Simulation summary

When HgIn4SnS8 in No. 160 is calculated with r²SCAN, the interband ε2 (3 eV) is 6.8 and the interband ε2 (5 eV) is 8.2.

When RaMg3Pb2 in No. 12 is calculated with r²SCAN, the interband ε2 (3 eV) is 17 and the interband ε2 (5 eV) is 3.1.

When LaRh2Ga9 in No. 191 is calculated with r²SCAN, the interband ε2 (0.5 eV) is 38, the interband ε2 (0.75 eV) is 27, the interband ε2 (1 eV) is 32, the interband ε2 (1.25 eV) is 36, the interband ε2 (1.5 eV) is 46 and the interband ε2 (2 eV) is 37.

We ran r²SCAN on YMnFe4 in F-43m and found that its interband ε2 (3 eV) is 14 and its interband ε2 (5 eV) is 6.7.

When YRu2Ge2 in No. 139 is calculated with r²SCAN, the interband ε2 (3 eV) is 9.2 and the interband ε2 (5 eV) is 8.2.

When La2RuIn3 in P63/mmc is calculated with r²SCAN, the interband ε2 (3 eV) is 13 and the interband ε2 (5 eV) is 8.1.

When CuZn2 in No. 62 is calculated with r²SCAN, the interband ε2 (0.5 eV) is 22, the interband ε2 (0.75 eV) is 6.1, the interband ε2 (1 eV) is 3.1, the interband ε2 (1.25 eV) is 2.4, the interband ε2 (1.5 eV) is 1.7 and the interband ε2 (2 eV) is 5.4.

When Ca8Mg2Al in No. 44 is calculated with r²SCAN, the interband ε2 (0.5 eV) is 82, the interband ε2 (0.75 eV) is 46, the interband ε2 (1 eV) is 32, the interband ε2 (1.25 eV) is 20, the interband ε2 (1.5 eV) is 14 and the interband ε2 (2 eV) is 7.7.

When CaSc3Pt4 in P4/mmm is calculated with r²SCAN, the interband ε2 (3 eV) is 4.1 and the interband ε2 (5 eV) is 13.

We ran r²SCAN on Y2Cu2Au in No. 12 and found that its interband ε2 (0.5 eV) is 91, its interband ε2 (0.75 eV) is 60, its interband ε2 (1 eV) is 42, its interband ε2 (1.25 eV) is 29, its interband ε2 (1.5 eV) is 21 and its interband ε2 (2 eV) is 11.

When CaAg10Ga2 in No. 69 is calculated with r²SCAN, the interband ε2 (3 eV) is 4.5 and the interband ε2 (5 eV) is 3.9.

We ran r²SCAN on Y2ScZr3N6 in C2/m and found that its interband ε2 (3 eV) is 2.1 and its interband ε2 (5 eV) is 4.3.